{"formula": "orthorhombic Sn3AlNiCe", "sg": "Cmcm", "xc": "r²SCAN", "unit cell volume (Z = 4) [Å³]": 522.1}
{"formula": "T′-La2PdO4", "sg": "I4/mmm", "xc": "r²SCAN", "unit cell volume (Z = 2) [Å³]": 207.9}
{"formula": "rhombohedral Al4CdAs4Te", "sg": "R3m", "xc": "AM05", "unit cell volume (hexagonal axes, 30 atoms) [Å³]": 746.8}
{"formula": "tetragonal Ir4WTi5", "sg": "P4/mmm", "xc": "MACE-MPA-0 (machine-learned potential)", "conventional cell volume (10 atoms) [Å³]": 151.9}
{"formula": "IrGe2", "sg": "Fm-3m", "xc": "rev-vdW-DF2", "cell volume V (Z = 4) [Å³]": 211.1}
{"formula": "AlB7N8", "sg": "P-6m2", "xc": "PBE+D3(BJ)", "cell volume [Å³]": 158.6, "number of formula units Z": 1}
{"formula": "rhombohedral LuLiS2", "sg": "R-3m", "xc": "LDA", "unit-cell volume (hexagonal axes, 12 atoms) [Å³]": 216.7, "volume per atom [Å³]": 18.06}
{"formula": "KHfReO6", "sg": "Ima2", "xc": "r²SCAN", "volume of the unit cell (36 atoms) [Å³]": 612.0}
{"formula": "Ruddlesden-Popper ZrSr2O4", "sg": "I4/mmm", "xc": "PBE", "volume of the unit cell (Z = 2) [Å³]": 222.6, "volume per atom [Å³]": 15.90}
{"formula": "orthorhombic InSrGe", "sg": "Pnma", "xc": "PBE+D3(BJ)", "unit cell volume [Å³]": 320.4, "number of formula units Z": 4, "volume per atom [Å³]": 26.70}
{"formula": "monoclinic AlZn7Cu16NdGe7S32", "sg": "Cm", "xc": "B3LYP", "conventional cell volume (128 atoms) [Å³]": 2587, "volume per atom [Å³]": 20.21}
{"formula": "B1 magnesium sulfide", "xc": "rev-vdW-DF2", "volume of the unit cell [Å³]": 141.3, "number of atoms in the cell": 8, "volume per atom [Å³]": 17.66}